First-principles data

crystal; space group; theory; remark; theoretical exciton binding energy included in the optical gap [eV]
Zn4BeS5; I-4; the Wannier-Mott model (on r2SCAN's masses and permittivity); by the Wannier-Mott model; 0.07